{"compound": "CuCoYLa", "space_group": "Amm2", "method": "DFT-r2SCAN", "density of states at the Fermi level [per eV per atom]": 0.61}
{"compound": "NaKTe", "space_group": "Pnma", "system": "electrons in the conduction band", "method": "r²SCAN + SOC", "peak relaxation-time-normalized power factor at 300 K [×10¹⁰ W/(m K² s)]": 2.0, "peak relaxation-time-normalized power factor at 600 K [×10¹⁰ W/(m K² s)]": 5.4, "peak relaxation-time-normalized power factor at 900 K [×10¹⁰ W/(m K² s)]": 9.6}
{"compound": "InAu4AgMg2", "space_group": "R-3m", "method": "DFT-r2SCAN", "CIELAB lightness": 93, "colour parameter a*": -2, "CIE b*": 0.00, "chroma (C*ab)": 2}
{"compound": "ScHf2NbC4", "space_group": "P2/m", "method": "DFT-r2SCAN", "maximum ρλ over the transport axes [×10⁻¹⁶ Ω m²]": 29.4}
{"compound": "TlHgMg2Li4", "space_group": "P-4m2", "method": "DFT-r2SCAN", "visible light transmittance of a 10 nm film [%]": 56, "width of the hyperbolic frequency range [eV]": 0.00, "average imaginary part of the interband relative permittivity (800–2500 nm)": 22}
{"compound": "alpha'-Sr2SiO4", "space_group": "Pnma", "system": "O 1s core level", "method": "DFT-HSE06", "EB referred to the valence-band maximum (VBM) [eV]": 526.85}
{"compound": "Na2AsPS4", "space_group": "P1", "system": "+2% [001] uniaxial strain", "method": "r²SCAN+D3(BJ)", "lowest optical-branch frequency at the BZ center (negative for an imaginary mode) [cm⁻¹]": 63.41, "direction-averaged optical dielectric constant": 5.118, "directionally averaged long-wavelength refractive index": 2.262}
{"compound": "ScYCF2", "space_group": "P3m1", "system": "temperature: 300 K", "method": "DFT-r2SCAN", "phonon thermal conductivity (κph) [W m⁻¹ K⁻¹]": 4.8, "lattice thermal conductivity κl in the absence of isotopic disorder [W m⁻¹ K⁻¹]": 4.8, "phonon thermal conductivity for a grain size of 100 nm [W m⁻¹ K⁻¹]": 3.8, "lattice thermal diffusivity (D_lat) [mm²/s]": 1.9, "volumetric heat capacity at constant volume [MJ/(m³ K)]": 2.60, "Cv-weighted anharmonic phonon linewidth as % of frequency": 3.4}
{"compound": "Ca2CrNbO6", "space_group": "P21/c", "system": "(10-1) surface, ending in 2 O over O, from the bulk band edges", "method": "r²SCAN+U", "surface ionization energy [eV]": 5.45}
{"compound": "SrBa3Sb2O9", "space_group": "P-1", "method": "DFT-r2SCAN", "Sb–O nearest-neighbor distance [Å]": 1.93, "Sr–O nearest-neighbor distance [Å]": 2.37, "Ba–O nearest-neighbor distance [Å]": 2.65}
{"compound": "Co2CsP2", "space_group": "I4/mmm", "method": "DFT-r2SCAN", "reflection dip wavelength λ_dip [nm]": 400, "dip reflectivity R_dip [%]": 30}
{"compound": "Al2PtPd9", "space_group": "P4/mmm", "method": "DFT-r2SCAN", "reflectance at a wavelength of 450 nm [%]": 58, "reflectance at a wavelength of 550 nm [%]": 62, "reflectance at a wavelength of 633 nm [%]": 68, "reflectance at a wavelength of 650 nm [%]": 69}
{"compound": "HfMgY2O6", "space_group": "P21/c", "method": "DFT-r2SCAN", "first-order pressure coefficient of the electronic gap [meV/GPa]": -10.2, "calculated V(dE_g/dV) [eV]": 1.60, "calculated V(∂Eg^dir/∂V) [eV]": 0.69, "B [GPa]": 157}
{"compound": "Ti5TaAl2C4", "space_group": "P-3m1", "method": "MACE-MPA-0 (machine-learned potential)", "isotropic shear modulus μ (Hill approximation) [GPa]": 108.2, "Hill Young's modulus EH [GPa]": 262.0, "C11 [GPa]": 367.6, "C12 [GPa]": 117.9, "C13 [GPa]": 65.01, "C33 [GPa]": 200.8}
{"compound": "NaPO3NH3", "space_group": "P63", "method": "DFT-r2SCAN", "average self-force constant of Na [N/m]": 53, "average self-force constant of P [N/m]": 1032, "average self-force constant of O [N/m]": 343, "average self-force constant of N [N/m]": 852, "average self-force constant of H [N/m]": 237}
{"compound": "CoReB", "space_group": "Pnma", "method": "DFT-r2SCAN", "real part of the dielectric function at 633 nm": -3.0, "imaginary part of the dielectric function at 633 nm": 38}